First-principles data

tetragonal AgPN2 in I-42d, No. 122 by DFT-r2SCAN -> mass per unit volume 6.28 g cm⁻³, energy above the lowest-energy combination of other phases 114 meV/atom, cohesive energy of the solid 4.13 eV/atom
monoclinic SbF5 (antimony pentafluoride) in C2/c, No. 15, (110)-oriented surface, top layer F, then F, F, F and F, from the bulk band edges by r2SCAN+rVV10 -> E_vac − E_VBM 10.9 eV
cubic Sr6Sn2NF in Fm-3m, No. 225, (111)-oriented surface by DFT-r2SCAN -> E_vac − E_VBM 3.0 eV
La2Pd6As in R-3m by DFT-r2SCAN -> unscreened Drude ħω_p 3.50 eV, minimum unscreened plasma energy over polarizations 3.18 eV, lowest bulk plasmon energy 10.64 eV, solar absorptivity of the opaque material 48 %, visible light transmission (VLT) through a 10 nm film 26 %, hyperbolic bandwidth 0.00 eV
solid solution of indium in gold at a temperature of 550 K by DFT-r2SCAN -> Gibbs energy of GB segregation -0.295 eV, minimum segregation energy -0.267 eV, solute misfit volume 3.155 Å^3
monoclinic K3Y2ScS6 in C2/m, No. 12 by DFT-HSE06 -> theoretical smallest direct gap 3.58 eV, theoretical SOC-corrected band gap 3.08 eV
trigonal Mg5Ni3Ta4O18 in P3, No. 143 by r2SCAN+U -> volume 11 Å^3/atom
hexagonal Zr4AlSnN2 in P-6m2, No. 187 by DFT-r2SCAN -> average Bader volume of Zr 14.6 Å^3, average Bader volume of Al 24.2 Å^3, average Bader volume of Sn 26.8 Å^3, average Bader volume of N 12.5 Å^3
BaMnSi2S6 in C2/c by DFT-r2SCAN (remark: without LO-TO splitting) -> highest optical phonon frequency at Γ 586 cm^-1
tetragonal MgPb2S2Se in I4/mmm, No. 139, under an applied pressure of 2 GPa by DFT-r2SCAN -> lowest zone-center optical phonon frequency (negative if imaginary) 38.00 cm^-1
P41212 SiO2(100) on P-62m SrAs(10-10) by r2SCAN+rVV10 -> closest atomic contact across the interface 2.29 Å, interface dipole potential 2.75 eV
orthorhombic Ca3Zn3Ga2 in Cmcm, No. 63 by DFT-r2SCAN -> hyperbolic bandwidth 0.00 eV, average interband dielectric loss factor ε″ over the 800–2500 nm band 34